Ra3CoO5 in I4/mcm
functional: r²SCAN+U
remark: One compound that might be among its lowest competing phases, Ra8Co7O21 (structure by analogy, space group Fdd2, with 72 atoms in its primitive cell), went uncalculated, so the energy above the hull may be too low
ΔE_hull: 0.0 meV atom⁻¹

BaCa6O17P4 in R-3m
functional: DFT (r2SCAN)
ΔE_hull: 0.0 meV atom⁻¹
atomization energy per atom: 5.90 eV atom⁻¹
theoretical density: 3.53 g cm⁻³

Pu2CuCaO8 in Cmmm
functional: r²SCAN+U
ΔE_hull: 176 meV atom⁻¹
theoretical density: 7.57 g cm⁻³

Ba12Ag6Sn in Im-3
functional: DFT (r2SCAN)
ΔE_hull: 29 meV atom⁻¹
atomization energy per atom: 2.63 eV atom⁻¹
theoretical density: 5.01 g cm⁻³
SOC-corrected formation energy: -0.261 eV atom⁻¹

Mg30CuBiO32 in P4/mmm
functional: DFT (r2SCAN)
ΔE_hull: 70 meV atom⁻¹
atomization energy per atom: 5.10 eV atom⁻¹
theoretical density: 4.07 g cm⁻³
SOC-corrected formation energy: -2.773 eV atom⁻¹

Ba3Sr2Ca4Mg3Si6O24 in P3
functional: DFT (r2SCAN)
ΔE_hull: 5 meV atom⁻¹
atomization energy per atom: 6.10 eV atom⁻¹
theoretical density: 4.29 g cm⁻³

LuCsP2Se7 in C2
functional: r²SCAN+rVV10
ΔE_hull: 0.0 meV atom⁻¹
atomization energy per atom: 3.67 eV atom⁻¹
theoretical density: 4.66 g cm⁻³

NaRb3Te2 in Ibam
functional: r²SCAN+rVV10
ΔE_hull: 42 meV atom⁻¹
atomization energy per atom: 2.60 eV atom⁻¹
theoretical density: 3.51 g cm⁻³
SOC-corrected formation energy: -1.156 eV atom⁻¹

BiZnCa2Sb in Cmc21
functional: r²SCAN+rVV10
ΔE_hull: 0.0 meV atom⁻¹
atomization energy per atom: 3.17 eV atom⁻¹
theoretical density: 5.59 g cm⁻³
SOC-corrected formation energy: -0.864 eV atom⁻¹

C4O2SCl4 in C2/c
functional: r²SCAN+rVV10
ΔE_hull: 307 meV atom⁻¹
atomization energy per atom: 4.31 eV atom⁻¹
theoretical density: 2.06 g cm⁻³

InCuIBr3 in P1
functional: r²SCAN+rVV10
ΔE_hull: 61 meV atom⁻¹
atomization energy per atom: 2.79 eV atom⁻¹
theoretical density: 4.74 g cm⁻³
SOC-corrected formation energy: -0.669 eV atom⁻¹

CdLi6I8 in Fm-3m
functional: r²SCAN+rVV10
ΔE_hull: 2 meV atom⁻¹
atomization energy per atom: 2.74 eV atom⁻¹
theoretical density: 4.54 g cm⁻³
SOC-corrected formation energy: -1.218 eV atom⁻¹

Pu5Cr2S12 in C2/m
functional: DFT (r2SCAN)
ΔE_hull: 6 meV atom⁻¹
atomization energy per atom: 4.80 eV atom⁻¹
theoretical density: 6.61 g cm⁻³
SOC-corrected formation energy: -1.714 eV atom⁻¹

RbFeAs2O7 in P-1
functional: r²SCAN+U
ΔE_hull: 0.0 meV atom⁻¹
theoretical density: 4.10 g cm⁻³

BaZnCm2S5 in I4/mcm
functional: DFT (r2SCAN)
ΔE_hull: 34 meV atom⁻¹
atomization energy per atom: 4.89 eV atom⁻¹
theoretical density: 6.87 g cm⁻³
net magnetisation: 0.00 μB per formula unit
SOC-corrected formation energy: -2.007 eV atom⁻¹

Tc2CdBa3O9 in P-3m1
functional: DFT (r2SCAN)
ΔE_hull: 0.0 meV atom⁻¹
atomization energy per atom: 5.31 eV atom⁻¹
theoretical density: 6.87 g cm⁻³